Simulation summary

## Na3CaAg8 (R3m)
DFT (r2SCAN) results
formation energy: -0.1 eV/atom

## monoclinic MgSn$_{2}$ (C2/m, No. 12)
hybrid DFT (HSE06) results
remark: doubtful: it includes the strain energy of another functional's geometry
formation energy: 0.0 eV/atom

## monoclinic Tl$_{2}$Np$_{2}$TiS$_{6}$ (C2/m, No. 12)
r2SCAN+rVV10 results
formation energy: -1.5 eV/atom

## monoclinic Na$_{2}$In$_{3}$Br$_{5}$ (C2/m, No. 12)
PET-MAD-S 1.6 (machine-learned potential) results
formation energy: -1.2 eV/atom